[r2SCAN] Sc2SbAs (R-3m): lowest optical phonon at the zone centre (negative if imaginary) = 138.7 cm⁻¹, mean linear thermal expansion coefficient at 300 K = 10.52 10⁻⁶/K, thermal expansion coefficient across the c axis at 300 K = 10.58 10⁻⁶/K, thermal expansion coefficient along the c axis at 300 K = 10.41 10⁻⁶/K, mean Grüneisen parameter at 300 K = 1.474, heat capacity at constant pressure at 300 K = 95.84 J/(mol K)
[r2SCAN] Ni6GaGe (P4/mmm): energy above hull = 0.0 meV/atom, cohesive energy = 4.59 eV/atom, states at Fermi level = 0.63 per eV per atom, unenhanced Sommerfeld coefficient = 11.76 mJ/(mol K²), density = 9.28 g/cm³
[r2SCAN] Ir2O2F3 (C2/c): vibrational entropy (50 K) = 7.7 J/(mol K), vibrational entropy (100 K) = 32.2 J/(mol K), vibrational entropy (200 K) = 87.5 J/(mol K), vibrational entropy (298 K) = 135.1 J/(mol K), vibrational entropy (600 K) = 239.4 J/(mol K), vibrational entropy (1000 K) = 324.1 J/(mol K)
[r2SCAN] Sr2Si2O5(OH)2·H2O (Fdd2): isochoric heat capacity (50 K) = 38 J/(mol K), isochoric heat capacity (100 K) = 102 J/(mol K), isochoric heat capacity (200 K) = 181 J/(mol K), isochoric heat capacity (298 K) = 229 J/(mol K), isochoric heat capacity (600 K) = 309 J/(mol K), isochoric heat capacity (1000 K) = 350 J/(mol K)
[r2SCAN] Pt3RuPu2Si4 (P-4m2): energy above hull = 0.0 meV/atom, cohesive energy = 5.87 eV/atom, states at Fermi level = 0.58 per eV per atom, unenhanced Sommerfeld coefficient = 13.7 mJ/(mol K²), density = 12.43 g/cm³, formation energy with spin-orbit coupling = -1.019 eV/atom
[r2SCAN] Pt6ZrSc (P4/mmm): energy above hull = 0.0 meV/atom, cohesive energy = 6.61 eV/atom, states at Fermi level = 0.40 per eV per atom, unenhanced Sommerfeld coefficient = 7.52 mJ/(mol K²), density = 16.95 g/cm³, formation energy with spin-orbit coupling = -1.101 eV/atom
[r2SCAN] In2Ni2Mg7 (Immm): energy above hull = 60 meV/atom, cohesive energy = 2.45 eV/atom, states at Fermi level = 0.31 per eV per atom, unenhanced Sommerfeld coefficient = 8.1 mJ/(mol K²), density = 4.06 g/cm³
[r2SCAN+rVV10] PtAg2TlCl8 (P-1): energy above hull = 82 meV/atom, cohesive energy = 2.84 eV/atom, states at Fermi level = 0.26 per eV per atom, unenhanced Sommerfeld coefficient = 7.4 mJ/(mol K²), density = 5.10 g/cm³, formation energy with spin-orbit coupling = -0.724 eV/atom
[r2SCAN] Ga2Cu2Ca (P4/nmm): energy above hull = 22 meV/atom, cohesive energy = 3.45 eV/atom, states at Fermi level = 0.43 per eV per atom, unenhanced Sommerfeld coefficient = 5.10 mJ/(mol K²), density = 5.85 g/cm³
[r2SCAN] SrP2 (P21/c): vibrational entropy (50 K) = 11.1 J/(mol K), vibrational entropy (100 K) = 33.6 J/(mol K), vibrational entropy (200 K) = 69.9 J/(mol K), vibrational entropy (298 K) = 95.7 J/(mol K), vibrational entropy (600 K) = 145.2 J/(mol K), vibrational entropy (1000 K) = 183.0 J/(mol K)
[r2SCAN] Ga2PtLa6 (P-62m): energy above hull = 31 meV/atom, cohesive energy = 4.50 eV/atom, states at Fermi level = 0.67 per eV per atom, unenhanced Sommerfeld coefficient = 14.22 mJ/(mol K²), density = 7.28 g/cm³, formation energy with spin-orbit coupling = -0.610 eV/atom
[r2SCAN+rVV10, harmonic, at constant volume] Ag2SiTe3 (Imm2): harmonic heat capacity at 298 K by r2SCAN = 142.8 J/(mol K)
[r2SCAN] 6H-perovskite Ir2ZrBa3O9: energy above hull = 0.0 meV/atom, cohesive energy = 5.89 eV/atom, states at Fermi level = 0.05 per eV per atom, unenhanced Sommerfeld coefficient = 2.0 mJ/(mol K²), density = 8.19 g/cm³, formation energy with spin-orbit coupling = -2.464 eV/atom
[r2SCAN+rVV10, quasi-harmonic to first order, at constant pressure, with the electrons' part, if any] Y4MgGa12 (Im-3m): heat capacity at constant pressure at 300 K by r2SCAN = 422 J/(mol K)
[r2SCAN+U] CoAgF3 (R-3c): vibrational entropy (50 K) = 21.0 J/(mol K), vibrational entropy (100 K) = 56.0 J/(mol K), vibrational entropy (200 K) = 115.0 J/(mol K), vibrational entropy (298 K) = 157.5 J/(mol K), vibrational entropy (600 K) = 239.5 J/(mol K), vibrational entropy (1000 K) = 302.0 J/(mol K)
[r2SCAN] Li2W2O7 (P-1): isochoric heat capacity (50 K) = 30 J/(mol K), isochoric heat capacity (100 K) = 78 J/(mol K), isochoric heat capacity (200 K) = 155 J/(mol K), isochoric heat capacity (298 K) = 198 J/(mol K), isochoric heat capacity (600 K) = 248 J/(mol K), isochoric heat capacity (1000 K) = 264 J/(mol K)
[r2SCAN] Ba6Ru2ON6 (R-3): isochoric heat capacity (50 K) = 125 J/(mol K), isochoric heat capacity (100 K) = 224 J/(mol K), isochoric heat capacity (200 K) = 302 J/(mol K), isochoric heat capacity (298 K) = 332 J/(mol K), isochoric heat capacity (600 K) = 362 J/(mol K), isochoric heat capacity (1000 K) = 369 J/(mol K)
[r2SCAN] Cu4Ca3Ra2TlO11 (Pmm2): cohesive energy = 4.61 eV/atom, states at Fermi level = 0.17 per eV per atom, unenhanced Sommerfeld coefficient = 8.4 mJ/(mol K²), density = 6.98 g/cm³, formation energy with spin-orbit coupling = -1.845 eV/atom
[r2SCAN+rVV10] SnBa5I4 (I4/m): energy above hull = 0.0 meV/atom, cohesive energy = 3.57 eV/atom, states at Fermi level = 0.43 per eV per atom, unenhanced Sommerfeld coefficient = 10.2 mJ/(mol K²), density = 5.04 g/cm³, formation energy with spin-orbit coupling = -1.518 eV/atom
[r2SCAN, quasi-harmonic to first order, at constant pressure, with the electrons' part, if any] Gd3InO6 (R-3): heat capacity at constant pressure at 300 K by r2SCAN = 209 J/(mol K)
[r2SCAN+rVV10] amorphous (SnO2)0.821(HfO2)0.154(In2O3)0.026 (remark: a learned potential made the glass): vibrational entropy at 300 K = 2.37 k_B per atom, zero-point energy = 68.6 meV/atom
[r2SCAN] Pd2B (Pnnm): energy above hull = 0.0 meV/atom, cohesive energy = 5.07 eV/atom, states at Fermi level = 0.26 per eV per atom, unenhanced Sommerfeld coefficient = 1.83 mJ/(mol K²), density = 9.76 g/cm³ [experiment: density = 9.93 g/cm³ (anti-CaCl2 type, calculated from lattice constants, X-ray)]
[r2SCAN] Ru3RhGa4 (Pmmm): energy above hull = 3 meV/atom, cohesive energy = 4.91 eV/atom, states at Fermi level = 0.73 per eV per atom, unenhanced Sommerfeld coefficient = 13.68 mJ/(mol K²), density = 10.56 g/cm³
[r2SCAN] Co2O5P (I41/amd): energy above hull = 27 meV/atom, cohesive energy = 5.13 eV/atom, states at Fermi level = 0.15 per eV per atom, unenhanced Sommerfeld coefficient = 2.88 mJ/(mol K²), density = 4.43 g/cm³